PET-MAD-S 1.6+D3(BJ) (machine-learned potential) predicts that tetragonal ZrO2 (space group P42/nmc, No. 137) (+2% axial strain in the [001] direction) has a lattice thermal conductivity (κ_xx + κ_yy + κ_zz)/3 at 300 K of 4.694 W/(m K), a lattice thermal conductivity perpendicular to the c axis at 300 K of 5.346 W/(m K), a lattice thermal conductivity κ_L along c at 300 K of 3.390 W/(m K) and a κ_l,avg (300 K, no isotope scattering) of 4.709 W/(m K). Experimentally, unstrained ZrO2 (P42/nmc) has a thermal conductivity of 2.3 W/(m K) (TZP ceramic). Experimentally, unstrained ZrO2 (tetragonal (Y-TZP), P42/nmc) has a thermal conductivity of 3 W/(m K) (ceramic, yttria-stabilised). Experimentally, unstrained ZrO2 (tetragonal, P42/nmc) has a thermal conductivity of 2.5 W/(m K) (ceramic, 293 K, Y2O3-stabilised (Y-TZP)).